First-principles data

[SCAN] SnHfO4 (Cmmm): volume of the unit cell (Z = 2) = 146.4 Å³
[PET-MAD-S 1.6 (machine-learned potential)] C15 W2Zr: volume of the unit cell = 446.9 Å³, number of atoms in the cell = 24
[DFT-r2SCAN] Cu3GaS4 (I-42m): volume of the unit cell = 287.0 Å³, number of formula units Z = 2
[DFT-r2SCAN] InZnZr4C2 (P-6m2): volume of the unit cell (8 atoms) = 142.0 Å³
[DFT-r2SCAN] Ni2AlSi2 (P-3m1): volume of the unit cell = 62.55 Å³, number of formula units Z = 1, volume per atom = 12.51 Å³
[DFT-r2SCAN] SnIrSc2 (P4/mmm): volume of the unit cell (Z = 1) = 78.83 Å³, volume per atom = 19.71 Å³
[DFT-r2SCAN] ZnCuMg (Imma): volume of the unit cell (12 atoms) = 178.0 Å³, volume per atom = 14.83 Å³
[DFT-PBE] ZnIn2Se4 (I-4): volume of the unit cell = 397.7 Å³, number of formula units Z = 2